First-principles data

crystal, space group, method, remark, result
La₃CuN₃, #123, r2SCAN+rVV10, -, total magnetic moment 0.00 μB per formula unit
B₂₈C₃, #1, SCAN, -, net moment per formula unit 0.00 μB
Th₃N₄, #166, r2SCAN+rVV10, -, magnetic moment 0.00 μB per formula unit
LaBiCu₂S₄, #4, r2SCAN, -, magnetic moment per formula unit 0.00 μB
Sr₂Fe₄GeP₃, #99, r2SCAN, -, magnetic moment 0.00 μB/formula unit
CrNbO3, R-3, LDA, another spin order may be lower, magnetic moment per formula unit 2.43 μB
Rb₃Zn₂F₉, #167, r2SCAN, -, magnetic moment per formula unit 2.00 μB
ZrMo₆O₂₀, #12, rev-vdW-DF2, -, magnetic moment 0.00 μB/formula unit
LaVC₂, #62, r2SCAN, -, magnetic moment 0.00 μB/formula unit
Ti₃TlN, #63, r2SCAN, -, total magnetic moment 0.00 μB per formula unit
Sc₂TiPt₃, #123, PBEsol, -, total magnetic moment 0.00 μB/formula unit
PtSi₂As₂, #4, r2SCAN+rVV10, -, net magnetic moment 0.00 μB per formula unit